Computed values

With DFT-r2SCAN, we obtain for gold zirconium oxide (AuZr₂O₂) (I4/mmm) an ε′(633 nm) of -3.2 and an imaginary dielectric function ε_2(633 nm) of 5.7.

Calculations on C on O's site in beta-AgVO3 (Cm) (site 2a at 0.43 0 0.85) with r²SCAN with HSE06 band edges yield a no. of unpaired e⁻ (charge -2) of 0.00.